Calculated properties

| compound | space group | case | functional | remark | result | experiment |
|---|---|---|---|---|---|---|
| Al0.745Ga0.255As | F-43m, no. 216 | randomly substituted solid solution | r²SCAN | - | average nearest-neighbor distance d(Ga–As) 2.46 angstrom; average nearest-neighbor distance d(Al–As) 2.46 angstrom | - |
| TiMn2ZnO6 | R3, no. 146 | +1.5% biaxial strain in the (0001) plane, other dimensions held | revPBE0 | - | computed VBM–CBM gap 3.42 eV | - |
| cubic CdSe(100) deposited on InGaSb2(001) [zincblende (100)], coincidence cell 4 | - | - | r2SCAN+rVV10 | - | shortest interfacial contact distance 2.71 angstrom | - |
| B3NP2 | Imm2, no. 44 | +3.6% uniaxial strain along [001] | PET-OMAD-S (machine-learned potential) | - | strain energy 13.66 meV/atom; applied uniaxial stress (σ > 0 for tension) 13.17 GPa | - |
| Ti3WRu2 | P4/mmm | - | HISS | - | computed VBM–CBM gap 0.00 eV | - |
| PtS | R3m | - | GGA-PBEsol | without LO-TO splitting | highest-frequency Γ mode without LO–TO splitting 380 cm⁻¹ | - |
| SnPd4Y2Ge3 | P-4m2, no. 115 | - | r²SCAN | - | shear elastic modulus 31.1 GPa; tensile modulus 85.9 GPa; ν 0.38; ρ 8.20 g/cm³; hydrostatic bulk modulus 116 GPa; universal anisotropic index 0.61 | - |
| TaI2Cl3 | P-1, no. 2 | Mo incorporated on the Ta sublattice (Mo_{Ta}) | HSE | - | donor level (+/0) below Ec 2.30 eV; acceptor level (0/-) above Ev 1.39 eV; acceptor level (0/-) below Ec 1.05 eV | - |
| TcCs2Cl5F | I4mm, no. 107 | - | r2SCAN+rVV10 | - | E above hull 22 meV/atom; cohesive energy (E_coh) 3.70 eV atom⁻¹; ρ 3.65 g/cm³ | - |
| Sn7Ir5 | I4mm, no. 107 | - | vdW-DF | - | density of states N(E) averaged over approximately EF ± 0.4 eV 0.396 states/eV per atom | - |
| CsCl-type cesium bromide | Pm-3m, no. 221 | - | r2SCAN+rVV10 and r2SCAN | - | centre of the most intense infrared absorption band 78 cm⁻¹; integrated molar absorption coefficient of the strongest IR band 98.7 km/mol; total infrared intensity 98.7 km/mol; highest polar LO phonon frequency 116 cm⁻¹ | zone-centre LO phonon = 112 cm⁻¹ (infrared reflectivity oscillator fit) |
| Sr3Ca7 | C2/m | - | r²SCAN | - | shear elastic modulus 7.4 GPa; tensile modulus 19.1 GPa; ν 0.29; ρ 1.92 g/cm³; hydrostatic bulk modulus 15.5 GPa; universal anisotropic index 3.2 | - |
| VNbSi | Pnma, no. 62 | (001) surface plane, 3.9 Å film | HSE | doubtful: it includes the strain energy of another functional's geometry | surface energy γ 3.03 J/m2 | - |
| Al2MoSbO8 | Cmmm, no. 65 | - | HSE | not the ground state | max. atomic spin moment ms 0.899 Bohr magnetons | - |
| WMoAl2 | Pmmm | - | GGA-PBEsol | - | lowest zone-centre optic mode frequency (negative when imaginary) -109.9 cm⁻¹ | - |
| Ga2Pd6Gd3 | Im-3m, no. 229 | (211) surface plane | r²SCAN | - | surface energy γ 1.41 J/m2 | - |
| LaRu2In2B | P4/mmm | - | HSE | - | lowest zone-centre optic mode frequency (negative when imaginary) 58.78 cm⁻¹ | - |
| CaGe3Br8 | R-3m, no. 166 | - | r2SCAN+rVV10 | - | ⟨q_Bader⟩(Ca) 1.54 e; ⟨q_Bader⟩(Ge) 1.00 e; ⟨q_Bader⟩(Br) -0.57 e | - |
| Rh2ZnSe4 | Fd-3m, no. 227 | - | r²SCAN | - | static εr 15.4 | - |
| BiSn6Ba2 | P-3m1, no. 164 | - | r²SCAN | - | Ba 5d projected DOS at the Fermi level (states/eV per Ba atom) 0.38; Sn 5s projected DOS at the Fermi level (states/eV per Sn atom) 0.076; Sn 5p projected DOS at the Fermi level (states/eV per Sn atom) 0.40; Bi 6s projected DOS at the Fermi level (states/eV per Bi atom) 0.063; Bi 6p projected DOS at the Fermi level (states/eV per Bi atom) 0.45 | - |
| L12 Co3V | - | Rh incorporated on the Co sublattice (Rh_{Co}), 1 in 24 | LDA | doubtful: it includes the strain energy of another functional's geometry | substitution energy E_sub 0.08 eV | - |
| lead metagermanate | R-3, no. 148 | temperature: 900, bands: hse06, doping: 21 | Boltzmann transport with scattering in proportion to the density of states (r2SCAN's bands fitted to HSE06's, with spin-orbit coupling) | - | Seebeck coefficient at 900 K and an electron concentration of 10²¹ cm⁻³ with a scattering rate proportional to the density of states -127 μV K⁻¹; p-type Seebeck coefficient S (p = 10²¹ cm⁻³, T = 900 K, τ⁻¹ ∝ DOS) 26 μV K⁻¹ | - |
| MgTi5O10 | P21/m | (010) surface, ending in MgTiO2 over 2 O and, on the other side, ending in 2 O over Ti2O2 | r²SCAN | - | mean E_surf 1.14 J/m2; average tensile surface stress (τ11 + τ22)/2 0.3 N/m | - |
| AgCsSe | P4/nmm, no. 129 | - | r²SCAN | without LO-TO splitting | highest-frequency Γ mode without LO–TO splitting 130 cm⁻¹ | - |
| Ra2SnO4 | I4/mmm | - | r²SCAN | - | ⟨q_Bader⟩(Ra) 1.59 e; ⟨q_Bader⟩(Sn) 2.49 e; ⟨q_Bader⟩(O) -1.42 e | - |
| Hf2ULi2Se6 | C2/m, no. 12 | - | r²SCAN | - | site-resolved magnetic moment (U) 2.47 Bohr magnetons; site-resolved magnetic moment (Hf) 0.15 Bohr magnetons | - |
| FeTi3V2P6O24 | R3, no. 146 | - | r2SCAN+U | - | shear elastic modulus 61.2 GPa; tensile modulus 159 GPa; ν 0.30; ρ 3.29 g/cm³; hydrostatic bulk modulus 132 GPa; universal anisotropic index 0.07 | - |
| PtFeO4 | Cmmm, no. 65 | - | r2SCAN+U | - | product of resistivity and electron mean free path along the least favourable axis 47.5 ×10⁻¹⁶ Ω m² | - |
| SnSi3 | R-3m | on the lattice of GeSi3 | GGA-PBEsol | - | density of states N(E) averaged over approximately EF ± 0.2 eV 0.104 states/eV per atom | - |
| IrY4Te2S | P2/m, no. 10 | - | r2SCAN+rVV10 | - | color coordinate L* 62; CIELAB red-green coordinate a* -4; yellowness (b*) -6; C*ab 7 | - |
| Ba2Ru4As3P | Amm2 | - | N12 | - | density of states N(E) averaged over approximately EF ± 0.2 eV 0.343 states/eV per atom | - |
| Ag3LiC4N4S4 | P1, no. 1 | - | r²SCAN | - | computed VBM–CBM gap 3.19 eV | - |